DFT results

At the r2SCAN+U level, tetragonal GaCrMoO6 (P4_2nm) shows a magnetic moment of 0.00 μB per formula unit.
According to r2SCAN+rVV10, ZnGa4P4S (R3m) has a magnetic moment of 0.00 μB per formula unit.
According to r2SCAN+U, α-NaMnO2 (C2/m) has a magnetic moment of 0.00 μB per formula unit.
According to r2SCAN meta-GGA, orthorhombic Hf2Nb9Tc (Pmma) has a magnetic moment of 0.00 μB per formula unit.